DFT results

1. CsSb2 (C2/m): r²SCAN+rVV10 shifted to the HSE06 gap refractive index at long wavelengths 4.46, electronic permittivity 19.9, refractive index at 589 nm 3.15, birefringence at long wavelengths 2.523, birefringence at 589 nm 0.294, onset of direct absorption at 1 per μm 0.71 eV
2. Al1 In7 Sb8 (F-43m): HSE06 with spin–orbit coupling undoped conductivity over relaxation time (300 K) 0.00062 ×10¹⁸ per Ω m s, undoped conductivity over relaxation time (600 K) 0.062 ×10¹⁸ per Ω m s, undoped conductivity over relaxation time (900 K) 0.34 ×10¹⁸ per Ω m s
3. Au2 O4 Sr1 (I41/a): r²SCAN specific heat at 300 K 0.256 J/(g K)
4. C12H7Cl4NO2S (P-1): r²SCAN+rVV10 electrons per atom (filled shells, N 2p) 3.9, band centre from the valence band top (filled shells, N 2p) -5.59 eV, electrons per atom (filled shells, S 3p) 1.5, band centre from the valence band top (filled shells, S 3p) -7.78 eV, electrons per atom (filled shells, Cl 3p) 5.1, band centre from the valence band top (filled shells, Cl 3p) -3.05 eV
5. B2 Co3 Y1 (P6/mmm): r²SCAN with spin–orbit coupling orbital moments (spins along [120], Co) 0.024 μB
6. Cr1 Ni6 Pd1 (P4/mmm): r²SCAN (remark: metallic, and in good metals electrons carry most of the heat) bulk over shear modulus 2.01, longitudinal sound speed 5.77 km/s, transverse sound speed 3.16 km/s, mean sound speed 3.52 km/s, Debye temperature 466 K, minimum lattice thermal conductivity 1.3 W/(m K)
7. Cu4 Mn1 S7 Si2 (C2): HSE06 electronic permittivity 6.28, refractive index 2.51, birefringence 0.031, reflectance below the gap 0.185, electronic polarisability 38.2 Å³ per formula unit
8. Co2 Hf1 Ta1 (Cmcm): r²SCAN plasma frequency 3.47 eV, rms Fermi velocity 3.46 ×10⁵ m/s, resistivity times mean free path 16.8 ×10⁻¹⁶ Ω m², lowest plasma frequency 3.41 eV, highest plasma frequency 3.51 eV, resistivity times mean free path along best axis 15.5 ×10⁻¹⁶ Ω m²
9. ε-triiron nitride: PBEsol (remark: doubtful) energy of formation -0.18 eV per atom
10. BaSrS2 (R-3m): r²SCAN+rVV10 and r²SCAN electron Frohlich coupling 1.93, electron polaron binding 67 meV, electron polaron mass 0.65 m_e, hole Frohlich coupling 2.67, hole polaron binding 94 meV, hole polaron mass 1.4 m_e
11. Am1 Hf1 O6 Sr1 Ti1 (F-43m): r²SCAN+U plasma frequency 0.43 eV, rms Fermi velocity 1.36 ×10⁵ m/s, resistivity times mean free path 428 ×10⁻¹⁶ Ω m², spin polarisation of current 100 %
12. Ca2 N2 Pt1 (I4/mmm), at 300 K: r²SCAN lattice thermal conductivity (a) 8.7 W/(m K), lattice thermal conductivity (b) 8.7 W/(m K), lattice thermal conductivity (c) 12 W/(m K)